Ge2Zn3O5 (Cm)
functional: HSE
remark: doubtful: two programs disagree under PBEsol
unit cell volume: 282.6 Å³
number of formula units Z: 2

GeSn4SeTe4 (I4mm)
functional: optB88-vdW
unit cell volume: 654.9 Å³
number of formula units Z: 2

tetragonal Rb2ZrClI4Br (I4mm, no. 107)
functional: GGA-PBEsol
unit cell volume (18 atoms): 689.4 Å³

monoclinic BiScGeTe4 (P21/m, no. 11)
functional: r2SCAN+rVV10
unit cell volume: 453.7 Å³
number of formula units Z: 2

tetragonal Ba2ZrPbO6 (P4/mmm, no. 123)
functional: GGA-PBEsol
unit cell volume: 151.9 Å³
number of formula units Z: 1

tetragonal Sr2GaNbO6 (P4/mmm, no. 123)
functional: LDA
unit cell volume: 120.7 Å³
number of atoms in the cell: 10
volume per atom: 12.07 Å³

tetragonal La5Al2Bi (I4/mcm, no. 140)
functional: r²SCAN
unit cell volume: 1035 Å³
number of atoms in the cell: 32
volume per atom: 32.33 Å³

tetragonal NaBH4 (P42/nmc, no. 137)
functional: r²SCAN
unit cell volume: 107.0 Å³
number of atoms in the cell: 12

trigonal SnSi5 (P3m1, no. 156)
functional: PET-MAD-S 1.6 (machine-learned potential)
unit cell volume (6 atoms): 134.1 Å³

wolframite-type NiMoO4 (P2/c, no. 13)
functional: r²SCAN
remark: not the ground state
unit cell volume (Z = 2): 125.8 Å³
volume per atom: 10.49 Å³

orthorhombic ZrWSi (Pnma, no. 62)
functional: r²SCAN
unit cell volume (12 atoms): 202.1 Å³

CdSnBi2 (Fm-3m)
functional: MACE-MPA-0 (machine-learned potential)
unit cell volume: 458.9 Å³
number of atoms in the cell: 16
volume per atom: 28.68 Å³

rhombohedral SnGeBi2Se5 (R3m, no. 160)
functional: r2SCAN+rVV10
unit cell volume (hexagonal axes): 752.2 Å³
number of formula units Z: 3

monoclinic Al15BC8S8 (C2, no. 5)
functional: r2SCANh
unit cell volume (Z = 2): 956.8 Å³
volume per atom: 14.95 Å³

monoclinic C3H8NaO6P (P21/c, no. 14)
functional: r2SCAN+rVV10
unit cell volume: 692.4 Å³
number of formula units Z: 4

tetragonal Li2MnF6 (P42/mnm, no. 136)
functional: GGA-PBE
unit cell volume (Z = 2): 193.5 Å³

rhombohedral MgPt3B (R-3m, no. 166)
functional: r²SCAN
unit cell volume (hexagonal axes): 439.2 Å³
number of formula units Z: 6
volume per atom: 14.64 Å³

monoclinic C2H12Tl2N2 (P21/c, no. 14)
functional: r2SCAN+D3(BJ)
unit cell volume (Z = 2): 390.3 Å³
volume per atom: 10.84 Å³

tetragonal BaC2 (I4/mmm)
functional: PET-OMAD-S (machine-learned potential)
unit cell volume (6 atoms): 133.8 Å³

tetragonal LiAcOI2 (P4/nmm, no. 129)
functional: r2SCAN+rVV10
unit cell volume: 277.2 Å³
number of formula units Z: 2
volume per atom: 27.72 Å³

rhombohedral CsK4CuSb2 (R-3m, no. 166)
functional: r2SCAN+rVV10
unit cell volume (hexagonal axes): 871.7 Å³
number of atoms in the cell: 24
volume per atom: 36.32 Å³

triclinic C16H13BrO2S (P-1, no. 2)
functional: r2SCAN+rVV10
unit cell volume: 665.3 Å³
number of formula units Z: 2

rhombohedral Li5H4F (R3m, no. 160)
functional: r²SCAN
unit cell volume (hexagonal axes): 296.1 Å³
number of formula units Z: 3

orthorhombic Cs2Li2VTe4 (C222, no. 21)
functional: r2SCAN+rVV10
unit cell volume (Z = 2): 635.9 Å³

orthorhombic HfZr2Pt2NiAl3 (Amm2, no. 38)
functional: SevenNet-l3i5 (machine-learned potential)
unit cell volume: 311.3 Å³
number of formula units Z: 2

tetragonal TiNi5Zn2 (I4/mmm, no. 139)
functional: r²SCAN
unit cell volume: 184.2 Å³
number of atoms in the cell: 16

orthorhombic SbNO2F6 (Cmmm, no. 65)
functional: HSE06+D3
remark: doubtful: two programs disagree under rev-vdW-DF2
unit cell volume: 284.6 Å³
number of formula units Z: 2

monoclinic NbMo4PtAl2 (Pm, no. 6)
functional: HSEsol+SOC
unit cell volume: 120.5 Å³
number of formula units Z: 1
volume per atom: 15.06 Å³

monoclinic Cu2GeSeS2 (Cc, no. 9)
functional: r2SCAN+rVV10
unit cell volume: 457.7 Å³
number of formula units Z: 4
volume per atom: 19.07 Å³

hexagonal TiPtGe (P-6m2, no. 187)
functional: OFR2
unit cell volume: 45.49 Å³
number of atoms in the cell: 3

Nb3Mo2CrC2N4 (Cm)
functional: r²SCAN
unit cell volume (Z = 2): 247.7 Å³
volume per atom: 10.32 Å³

RuAg (Pm-3m)
functional: r2SCAN-L
unit cell volume (Z = 1): 31.23 Å³